HfRbCsBr6 (space group I-4) by DFT-PBEsol -> transverse speed of sound in a polycrystal 1.153 km/s, elastic Debye temperature 117.9 K
Rh3Ni3Hf2 (space group Pmmm) by DFT (r2SCAN) -> energy of formation -0.7 eV/atom
bismuth trisulfide (Bi2S3) (space group C2/m) by r²SCAN+rVV10 (remark: elastically unstable) -> elastic constant (C46) 3.3 GPa
PbSe3 (space group P2_1/m) by r²SCAN + SOC (remark: The undoped crystal's own electrons and holes change the coefficient by 10 μV/K or more up to 10¹⁸ per cm³ at 300 K, up to 10¹⁹ at 600 K and up to 10²⁰ at 900 K, and the second set's often at heavier doping and lower temperature too. Those values hang on the gap, and on giving electrons and holes the same relaxation time. r2SCAN usually makes a gap too narrow. HSE06 gives these bands a gap of 0.39 eV) -> undoped conductivity over relaxation time (300 K) 0.029 ×10¹⁸ per Ω m s, undoped conductivity over relaxation time (600 K) 0.90 ×10¹⁸ per Ω m s, undoped conductivity over relaxation time (900 K) 3.6 ×10¹⁸ per Ω m s
MnCrAs (space group F-43m) by DFT (r2SCAN) -> electrons per atom (filled shells, As 4p) 4.1, band centre from the Fermi level (filled shells, As 4p) -3.90 eV
Cu5Fe (space group C2/m) by DFT (r2SCAN) -> states at the Fermi level per eV per atom of its element (Fe 3d) 1.18, states at the Fermi level per eV per atom of its element (Cu 3d) 0.13
MgGa2Ge2 (space group I4/mmm) by MACE-MPA-0 (machine-learned potential) -> energy of formation 0.1 eV/atom
Sn3Pd5Ba (space group Cmcm) by DFT (r2SCAN) -> nearest neighbours (Pd–Sn) 2.59 Å, nearest neighbours (Ba–Sn) 3.61 Å